r2SCAN gives CaLa₇Sc₈O₂₄ (Pm) a C46 of -4.9 GPa. HSE06 + spin-orbit coupling predicts that holes in the valence band of InO(OH) (Pmn2₁) has a thermopower S with 1e+18 carriers/cm³ at 300 K of 687 μV K⁻¹, a thermopower S with 1e+19 carriers/cm³ at 300 K of 489 μV K⁻¹, a thermopower S with 1e+20 carriers/cm³ at 300 K of 299 μV K⁻¹ and a thermopower S with 1e+21 carriers/cm³ at 300 K of 155 μV K⁻¹. r2SCAN predicts that AgCu₂InF₈ (I4̄) has a formation energy of -1.97 eV/atom. HSE06 predicts that Ca₃AuI₅ (P3̄m1) has a theoretical direct gap Eg^dir of 2.11 eV and a theoretical band gap in the presence of spin-orbit coupling of 0.94 eV.